First-principles data

cubic Cs₆O(AsO₄)Br in F-43m, No. 216 | r2SCAN+rVV10 | E_f -1.7 eV per atom
monoclinic CsYP₄O₁₂ in P2₁/c, No. 14 | r²SCAN | energy above the convex hull 0.0 meV atom⁻¹ | cohesive energy (E_coh) 5.59 eV per atom | calculated density 3.65 g/cm^3
tetragonal lithium aluminum telluride in I-42d, No. 122, Al on the Li site | r2SCAN+rVV10 with HSE06 band edges | (+/2+) CTL above the VBM 1.75 eV | (+/2+) CTL below the CBM 1.33 eV | (0/+) CTL above the VBM 1.76 eV | (0/+) CTL below the CBM 1.32 eV | (−/0) CTL above the VBM 2.86 eV | (−/0) CTL below the CBM 0.22 eV
triclinic C₁₁H₁₁ClN₂Sn in P-1, No. 2 | r2SCAN+rVV10 | elastic shear modulus 4.7 GPa | elastic modulus (E) 12.4 GPa | Poisson's ratio 0.32 | calculated density 1.95 g/cm^3 | bulk modulus (K) 10.8 GPa | AU 3.9
Ca2Ta2O7 in Fd-3m, at 5 GPa | HSE | theoretical band gap 3.8 eV
monoclinic CuZn₆Al₂ in C2/m, No. 12 | r²SCAN | plasma frequency ωp 6.49 eV | root mean square (RMS) electron velocity on the Fermi surface 10.0 ×10⁵ m/s | ρ·λ 12.7 ×10⁻¹⁶ Ω m² | ħω_p,min 6.30 eV | largest principal value of ωp 6.86 eV | ρλ product along the best axis 12.1 ×10⁻¹⁶ Ω m²
tetragonal Y₂MgIr₅B₂ in P4/mbm, No. 127 | r²SCAN | B quadrupolar coupling magnitude 0.302 MHz | maximum boron nuclear quadrupole resonance (NQR) frequency 0.154 MHz
orthorhombic Ce₃BiO₄Cl₄ in Pmm2, No. 25 | r2SCAN+U | mean Bader charge on cerium atoms 2.13 e | mean Bader charge on bismuth atoms 1.93 e | mean Bader charge on oxygen atoms -1.31 e | mean Bader charge on chlorine atoms -0.77 e
tetragonal thallium gallium telluride in I4/mcm, No. 140 | HSE | E_f -0.5 eV per atom
trigonal Sc₂Pt₄InAl in P-3m1, No. 164 | r²SCAN | occupation n_5p per In atom 2.2 | occupied In 5p band centre relative to EF -3.77 eV | occupation n_3p per Al atom 2.2 | occupied Al 3p band centre relative to EF -3.67 eV
Si₀.₆₇Al₀.₃₃O₀.₄₈₅N₀.₉ glass | r2SCAN+rVV10 (remark: a learned potential made the glass) | harmonic phonon specific heat at 100 K 0.188 J/(g K) | harmonic phonon specific heat at 150 K 0.346 J/(g K) | harmonic phonon specific heat at 200 K 0.491 J/(g K) | harmonic phonon specific heat at 250 K 0.615 J/(g K) | harmonic phonon specific heat at 300 K 0.720 J/(g K) | harmonic phonon specific heat at 400 K 0.873 J/(g K)
tetragonal ScHf₂Pd₂ in P4/mbm, No. 127 | r²SCAN | occupation n_3d per Sc atom 1.7 | occupied Sc 3d band centre relative to EF -1.35 eV | occupation n_5d per Hf atom 3.0 | occupied Hf 5d band centre relative to EF -2.15 eV | occupation n_4d per Pd atom 9.1 | occupied Pd 4d band centre relative to EF -4.00 eV